DFT-r2SCAN gives V2Co9Ni in P4/mmm an ωp of 3.49 eV, an rms Fermi velocity ⟨v_F²⟩^(1/2) of 2.35 ×10⁵ m/s, a resistivity–mean free path product (ρλ) of 11.4 ×10⁻¹⁶ Ω m², a lowest plasma frequency ωp of 3.46 eV, a largest principal plasma frequency of 3.51 eV and a ρλ product along the best axis of 11.4 ×10⁻¹⁶ Ω m².
DFT-r2SCAN predicts that BaLa2Ga6 in P6/mmm has an ωp of 2.85 eV, an rms Fermi velocity ⟨v_F²⟩^(1/2) of 3.68 ×10⁵ m/s, a resistivity–mean free path product (ρλ) of 24.5 ×10⁻¹⁶ Ω m², a lowest plasma frequency ωp of 2.63 eV, a largest principal plasma frequency of 2.95 eV and a ρλ product along the best axis of 23.9 ×10⁻¹⁶ Ω m².
DFT-r2SCAN predicts that CuAu3Ga in P-1 has an ωp of 7.08 eV, an rms Fermi velocity ⟨v_F²⟩^(1/2) of 10.3 ×10⁵ m/s, a resistivity–mean free path product (ρλ) of 10.5 ×10⁻¹⁶ Ω m², a lowest plasma frequency ωp of 5.89 eV, a largest principal plasma frequency of 7.83 eV and a ρλ product along the best axis of 8.58 ×10⁻¹⁶ Ω m².
DFT-r2SCAN gives Hf5NbN6 in C2/m an ωp of 5.59 eV, an rms Fermi velocity ⟨v_F²⟩^(1/2) of 7.27 ×10⁵ m/s, a resistivity–mean free path product (ρλ) of 12.3 ×10⁻¹⁶ Ω m², a lowest plasma frequency ωp of 5.28 eV, a largest principal plasma frequency of 6.17 eV and a ρλ product along the best axis of 10.8 ×10⁻¹⁶ Ω m².